DFT results

According to r2SCAN+SOC, Fr6Te2SeS [P3] has a unit cell volume (10 atoms) of 502.1 Å³.

At the r2SCAN level, LiPtIn4 [I4/mcm] shows a volume of the conventional unit cell of 506.6 Å³ and a number of atoms in the cell of 24.

At the r2SCAN+U level, Cs3Mo4O4(PO4)3 [P1] shows a cell volume V of 513.2 Å³ and a number of atoms in the cell of 26.

According to PET-MAD-S 1.6 (machine-learned potential), In3AsSb2 [P3m1] has a cell volume (6 atoms) of 196.2 Å³.

At the r2SCAN+rVV10 level, HfZr2Ru3Fe3Si3 [Imm2] shows a unit cell volume of 328.5 Å³ and a number of atoms in the cell of 24.

At the r2SCAN level, Pt6Sn2Si [P-62m] shows a cell volume (Z = 1) of 148.5 Å³.

According to r2SCAN, Fe6Ga2Al [P-3m1] has a volume of the unit cell (Z = 1) of 111.1 Å³ and a volume per atom of 12.35 Å³.

According to r2SCAN, EuLuN2 [P4/mmm] has a unit-cell volume (4 atoms) of 58.32 Å³.

According to MACE-MPA-0 (machine-learned potential), Sr3Mg2P4 [C2/m] has a volume of the conventional unit cell (18 atoms) of 442.7 Å³.

According to r2SCAN, KAg2F6 [P4/m] has a unit cell volume (18 atoms) of 302.4 Å³ and a volume per atom of 16.80 Å³.

According to r2SCAN, PbSn2S3 [Immm] has a volume of the conventional unit cell (Z = 2) of 302.5 Å³ and a volume per atom of 25.21 Å³.

According to PBEsol, Na2HgSnSeS3 [P1] has a unit cell volume (8 atoms) of 219.7 Å³.